{"formula": "B1 magnesium oxide (100)/tin selenide (010) (Cmcm) junction, lattice match 2", "xc": "r2SCAN+rVV10", "ideal work of separation [J/m^2]": 0.424, "minimum interfacial distance [Å]": 3.09, "dipole potential step across the interface [eV]": -0.204}
{"formula": "Na2HgTe2", "sg": "I4/mmm, no. 139", "xc": "r2SCAN+D3(BJ)", "min. optical phonon freq. at Γ (imag. as negative) [1/cm]": -25.73, "one-third of the trace of the high-frequency dielectric tensor": 4.774, "polarization-averaged long-wavelength refractive index": 2.185}
{"formula": "BiZn2VO6", "sg": "P-1, no. 2", "case": "Al incorporated on the Zn sublattice, site 2i at 0.28 0.91 0.59", "xc": "r2SCAN with HSE06 band edges", "remark": "further charges may be stable", "no. of unpaired electrons for defect charge +1": 0.00, "no. of unpaired electrons for defect charge 0": 1}
{"formula": "RbSc15O4", "sg": "P-6m2, no. 187", "xc": "r²SCAN", "remark": "the magnetic order is undecided", "maximum magnetic moment on an individual atom [μ_B]": 0.49, "Js [T]": 0.23, "magnitude of the spin polarisation of the Fermi-level density of states [%]": 7, "min(E_non-FM) − EFM [meV per magnetic atom]": 0.0}